First-principles data

* FeIr4Rh3 in C2/m: DFT-r2SCAN unit-cell volume (Z = 2) 221.8 Å³
* HfMoS2Te2 in P-6m2: rVV10 unit-cell volume (Z = 1) 145.9 Å³
* YSc2InN4 in I4/mmm: revPBE volume of the unit cell 208.2 Å³, number of formula units Z 2
* Cs3AgF6 in I4/mmm: r²SCAN+rVV10 volume of the conventional unit cell (Z = 2) 427.0 Å³, volume per atom 21.35 Å³